First-principles data

Pd3Al (No. 71)
functional: PBEsol+DMFT
Sommerfeld coefficient γ: 2.984 mJ/(mol K²)